{"compound": "MgInTiCl6", "space_group": "Cc", "method": "r²SCAN+U+rVV10 shifted to the HSE06 gap", "long-wavelength index of refraction": 1.88, "electronic dielectric constant": 3.54, "real part of the complex refractive index at 589 nm": 1.97, "birefringence in the long-wavelength limit": 0.040, "birefringence at a wavelength of 589 nm": 0.063, "lowest photon energy with direct absorption coefficient α_dir ≥ 1 μm⁻¹ [eV]": 2.67}
{"compound": "TlAsTeO6", "space_group": "P312", "method": "r²SCAN shifted to the HSE06 gap", "long-wavelength index of refraction": 1.91, "electronic dielectric constant": 3.63, "real part of the complex refractive index at 589 nm": 1.95, "birefringence in the long-wavelength limit": 0.012, "birefringence at a wavelength of 589 nm": 0.001, "Abbe coefficient": 25}
{"compound": "tetragonal HgCd(SCN)4", "space_group": "I-4", "measured": "refractive index = 1.753 (at 633 nm, along c, 300 K)", "method": "r²SCAN shifted to the HSE06 gap", "long-wavelength index of refraction": 1.96, "electronic dielectric constant": 3.85, "real part of the complex refractive index at 589 nm": 2.04, "birefringence in the long-wavelength limit": 0.247, "birefringence at a wavelength of 589 nm": 0.290, "Abbe coefficient": 16}
{"compound": "HfO2", "space_group": "P42/nmc", "measured": "HfO2 (phase not stated): refractive index = 1.95 (infrared), electronic permittivity = 4 (refractive index squared)", "method": "r²SCAN shifted to the HSE06 gap", "long-wavelength index of refraction": 2.10, "electronic dielectric constant": 4.42, "real part of the complex refractive index at 589 nm": 2.14, "birefringence in the long-wavelength limit": 0.088, "birefringence at a wavelength of 589 nm": 0.094, "Abbe coefficient": 50}
{"compound": "trigonal La3PdGa5O14", "space_group": "P321", "method": "r²SCAN shifted to the HSE06 gap", "long-wavelength index of refraction": 1.99, "electronic dielectric constant": 3.96, "real part of the complex refractive index at 589 nm": 2.04, "birefringence in the long-wavelength limit": 0.056, "birefringence at a wavelength of 589 nm": 0.064, "Abbe coefficient": 26}
{"compound": "cubic KSrHgBi", "space_group": "F-43m", "method": "r²SCAN+rVV10 shifted to the HSE06 gap", "long-wavelength index of refraction": 4.17, "electronic dielectric constant": 17.4, "real part of the complex refractive index at 589 nm": 3.52, "lowest photon energy with direct absorption coefficient α_dir ≥ 1 μm⁻¹ [eV]": 1.18, "calculated blueshift of the absorption onset from the bandgap [eV]": 0.11, "lowest photon energy with direct absorption coefficient α_dir ≥ 10 μm⁻¹ [eV]": 1.31}
{"compound": "orthorhombic Ag3VO4", "space_group": "Pmn2_1", "method": "r²SCAN shifted to the HSE06 gap", "long-wavelength index of refraction": 2.20, "electronic dielectric constant": 4.86, "real part of the complex refractive index at 589 nm": 2.32, "birefringence in the long-wavelength limit": 0.011, "birefringence at a wavelength of 589 nm": 0.021, "lowest photon energy with direct absorption coefficient α_dir ≥ 1 μm⁻¹ [eV]": 2.97}
{"compound": "rhombohedral ZrHSeBr", "space_group": "R3m", "method": "r²SCAN+rVV10 shifted to the HSE06 gap", "long-wavelength index of refraction": 2.72, "electronic dielectric constant": 7.40, "real part of the complex refractive index at 589 nm": 2.99, "birefringence in the long-wavelength limit": 0.238, "birefringence at a wavelength of 589 nm": 0.370, "lowest photon energy with direct absorption coefficient α_dir ≥ 1 μm⁻¹ [eV]": 2.72}
{"compound": "trigonal RbBaPuCl6", "space_group": "P-31c", "method": "r²SCAN+rVV10 shifted to the HSE06 gap", "long-wavelength index of refraction": 1.59, "electronic dielectric constant": 2.52, "real part of the complex refractive index at 589 nm": 1.60, "birefringence in the long-wavelength limit": 0.036, "birefringence at a wavelength of 589 nm": 0.038, "Abbe coefficient": 55}
{"compound": "triclinic CuNi2Ge4O12", "space_group": "P-1", "method": "r²SCAN+U shifted to the HSE06 gap", "long-wavelength index of refraction": 2.47, "electronic dielectric constant": 6.10, "real part of the complex refractive index at 589 nm": 2.08, "birefringence in the long-wavelength limit": 0.658, "birefringence at a wavelength of 589 nm": 0.886, "lowest photon energy with direct absorption coefficient α_dir ≥ 1 μm⁻¹ [eV]": 1.11}
{"compound": "Cd3In2Br8", "space_group": "C2/m", "method": "r²SCAN+rVV10 shifted to the HSE06 gap", "long-wavelength index of refraction": 2.06, "electronic dielectric constant": 4.25, "real part of the complex refractive index at 589 nm": 2.16, "birefringence in the long-wavelength limit": 0.082, "birefringence at a wavelength of 589 nm": 0.112, "Abbe coefficient": 13}
{"compound": "orthorhombic TmSeF", "space_group": "Pnma", "method": "r²SCAN shifted to the HSE06 gap", "long-wavelength index of refraction": 2.18, "electronic dielectric constant": 4.77, "real part of the complex refractive index at 589 nm": 2.27, "birefringence in the long-wavelength limit": 0.217, "birefringence at a wavelength of 589 nm": 0.257, "Abbe coefficient": 18}
{"compound": "trigonal MgGeSe2", "space_group": "P-3m1", "method": "r²SCAN shifted to the HSE06 gap", "long-wavelength index of refraction": 3.43, "electronic dielectric constant": 11.7, "real part of the complex refractive index at 589 nm": 4.17, "birefringence in the long-wavelength limit": 0.135, "birefringence at a wavelength of 589 nm": 0.059, "lowest photon energy with direct absorption coefficient α_dir ≥ 1 μm⁻¹ [eV]": 1.74}
{"compound": "monoclinic AgZrSi2O7", "space_group": "C2", "method": "r²SCAN shifted to the HSE06 gap", "long-wavelength index of refraction": 2.02, "electronic dielectric constant": 4.09, "real part of the complex refractive index at 589 nm": 2.65, "birefringence in the long-wavelength limit": 0.306, "birefringence at a wavelength of 589 nm": 0.806, "lowest photon energy with direct absorption coefficient α_dir ≥ 1 μm⁻¹ [eV]": 2.18}
{"compound": "orthorhombic InTaTeO5(TeO3)", "space_group": "Pca2_1", "method": "r²SCAN shifted to the HSE06 gap", "long-wavelength index of refraction": 2.13, "electronic dielectric constant": 4.55, "real part of the complex refractive index at 589 nm": 2.19, "birefringence in the long-wavelength limit": 0.102, "birefringence at a wavelength of 589 nm": 0.112, "Abbe coefficient": 28}
{"compound": "rhombohedral NiFe3Sn2(PO4)6", "space_group": "R3", "method": "r²SCAN+U shifted to the HSE06 gap", "long-wavelength index of refraction": 1.86, "electronic dielectric constant": 3.46, "real part of the complex refractive index at 589 nm": 1.84, "birefringence in the long-wavelength limit": 0.207, "birefringence at a wavelength of 589 nm": 0.024, "lowest photon energy with direct absorption coefficient α_dir ≥ 1 μm⁻¹ [eV]": 1.12}
{"compound": "CaHAt", "space_group": "P4/nmm", "method": "r²SCAN shifted to the HSE06 gap + SOC", "long-wavelength index of refraction": 2.24, "electronic dielectric constant": 5.03, "real part of the complex refractive index at 589 nm": 2.38, "birefringence in the long-wavelength limit": 0.012, "birefringence at a wavelength of 589 nm": 0.006, "Abbe coefficient": 12}
{"compound": "CuUCl6", "space_group": "Cm", "method": "r²SCAN+rVV10 shifted to the HSE06 gap", "long-wavelength index of refraction": 2.07, "electronic dielectric constant": 4.27, "real part of the complex refractive index at 589 nm": 2.29, "birefringence in the long-wavelength limit": 0.258, "birefringence at a wavelength of 589 nm": 0.548, "lowest photon energy with direct absorption coefficient α_dir ≥ 1 μm⁻¹ [eV]": 2.57}
{"compound": "monoclinic BaPm2F8", "space_group": "C2/m", "method": "r²SCAN shifted to the HSE06 gap", "long-wavelength index of refraction": 1.55, "electronic dielectric constant": 2.41, "real part of the complex refractive index at 589 nm": 1.56, "birefringence in the long-wavelength limit": 0.023, "birefringence at a wavelength of 589 nm": 0.024, "Abbe coefficient": 95}
{"compound": "rhombohedral BaNpCl6", "space_group": "R-3", "method": "r²SCAN+rVV10 shifted to the HSE06 gap", "long-wavelength index of refraction": 1.74, "electronic dielectric constant": 3.02, "real part of the complex refractive index at 589 nm": 1.77, "birefringence in the long-wavelength limit": 0.004, "birefringence at a wavelength of 589 nm": 0.003, "Abbe coefficient": 35}
{"compound": "hexagonal YHSe", "space_group": "P-6m2", "method": "r²SCAN shifted to the HSE06 gap", "long-wavelength index of refraction": 2.72, "electronic dielectric constant": 7.39, "real part of the complex refractive index at 589 nm": 2.92, "birefringence in the long-wavelength limit": 0.032, "birefringence at a wavelength of 589 nm": 0.008, "lowest photon energy with direct absorption coefficient α_dir ≥ 1 μm⁻¹ [eV]": 2.75}
{"compound": "tetragonal Ti3Pt4Sb4", "space_group": "I-42m", "method": "r²SCAN shifted to the HSE06 gap", "long-wavelength index of refraction": 3.93, "electronic dielectric constant": 15.4, "real part of the complex refractive index at 589 nm": 5.48, "birefringence in the long-wavelength limit": 0.070, "birefringence at a wavelength of 589 nm": 0.093, "lowest photon energy with direct absorption coefficient α_dir ≥ 1 μm⁻¹ [eV]": 1.94}
{"compound": "trigonal NaLi2AcBi2", "space_group": "P-3m1", "method": "r²SCAN shifted to the HSE06 gap + SOC", "long-wavelength index of refraction": 3.63, "electronic dielectric constant": 13.2, "real part of the complex refractive index at 589 nm": 3.70, "birefringence in the long-wavelength limit": 0.038, "birefringence at a wavelength of 589 nm": 0.000, "lowest photon energy with direct absorption coefficient α_dir ≥ 1 μm⁻¹ [eV]": 0.92}
{"compound": "TlGeON", "space_group": "Pca21", "method": "r²SCAN+rVV10 shifted to the HSE06 gap", "long-wavelength index of refraction": 2.33, "electronic dielectric constant": 5.44, "real part of the complex refractive index at 589 nm": 2.46, "birefringence in the long-wavelength limit": 0.053, "birefringence at a wavelength of 589 nm": 0.063, "Abbe coefficient": 13}